First-principles data

Bi₂Th₃O₇Se₂ (P4/nmm, tetragonal)
functional: r²SCAN+rVV10
volume of the conventional unit cell: 499.5 Å³
number of formula units Z: 2

Li₂FeF₄ (Pbam, orthorhombic)
functional: r²SCAN+U
volume of the conventional unit cell: 149.8 Å³
number of atoms in the cell: 14

Ni₅O₄(AsO₄)₂ (C2, monoclinic)
functional: r²SCAN+U
volume of the conventional unit cell (Z = 2): 404.3 Å³

LaGa₃Te₆ (C2/c, monoclinic)
functional: r²SCAN+rVV10
volume of the conventional unit cell (40 atoms): 1304 Å³

ZrTiO4 (P2/c)
functional: rigid-ion Morse (force field)
volume of the conventional unit cell: 154.1 Å³
number of atoms in the cell: 12

SrI₂ (Fm3̄m, cubic)
functional: PW91
volume of the conventional unit cell (Z = 4): 523.6 Å³

SrSnO₃ (Cmcm, orthorhombic)
functional: MACE-MPA-0 (machine-learned potential)
volume of the conventional unit cell (20 atoms): 275.0 Å³
volume per atom: 13.75 Å³

NaHTe (P2₁/m, monoclinic)
functional: DFT (PBEsol)
volume of the conventional unit cell (Z = 2): 138.3 Å³

In₂Ga₃As₅ (Imm2, orthorhombic)
functional: DFT (PBE)
volume of the conventional unit cell (20 atoms): 521.1 Å³

Ni₂CuIn₃ (P3̄m1, trigonal)
functional: HSE12s
volume of the conventional unit cell (Z = 1): 93.49 Å³
volume per atom: 15.58 Å³

LiIn₂VCl₅ (Cmc2₁, orthorhombic)
functional: r²SCAN+U+rVV10
volume of the conventional unit cell (36 atoms): 893.2 Å³
volume per atom: 24.81 Å³

CdSnO₃ (Cm, monoclinic)
functional: PBE+D3(BJ)
volume of the conventional unit cell: 261.2 Å³
number of formula units Z: 4

SnS (P21/m)
functional: DFT (LDA)
volume of the conventional unit cell (4 atoms): 89.72 Å³

Li₂MgGa (F4̄3m, cubic)
functional: DFT (r2SCAN)
volume of the conventional unit cell (16 atoms): 273.9 Å³
volume per atom: 17.12 Å³

V₄SiSe₄S₄ (F4̄3m, cubic)
functional: DFT (r2SCAN)
volume of the conventional unit cell (Z = 4): 1022 Å³

CaCO₃ (Pnma, orthorhombic)
functional: DFT (r2SCAN)
volume of the conventional unit cell: 249.8 Å³
number of atoms in the cell: 20

NbW₄Mo₅ (P4/mmm, tetragonal)
functional: r²SCAN-L
volume of the conventional unit cell: 161.1 Å³
number of atoms in the cell: 10
volume per atom: 16.11 Å³

AgCuAl₂Te₄ (I4̄, tetragonal)
functional: PET-OMat-S (machine-learned potential)
volume of the conventional unit cell (16 atoms): 474.9 Å³

MgCdZn2Se2S2 (Cm)
functional: DFT (PBEsol)
volume of the conventional unit cell (32 atoms): 736.6 Å³
volume per atom: 23.02 Å³

Ga2Al3As3Sb2 (Cm)
functional: DFT (PBE)
volume of the conventional unit cell: 523.4 Å³
number of atoms in the cell: 20
volume per atom: 26.17 Å³

ZrIrSi₂ (Pmc2₁, orthorhombic)
functional: DFT (LDA)
volume of the conventional unit cell (Z = 2): 124.7 Å³
volume per atom: 15.59 Å³

PbZnS₂ (P3m1, trigonal)
functional: rev-vdW-DF2
volume of the conventional unit cell (Z = 1): 104.6 Å³

Ca₂Ni (Cmcm, orthorhombic)
functional: DFT (r2SCAN)
volume of the conventional unit cell (12 atoms): 340.0 Å³

FeNiB₂ (Pmc2₁, orthorhombic)
functional: MACE-MPA-0 (machine-learned potential)
volume of the conventional unit cell (8 atoms): 62.92 Å³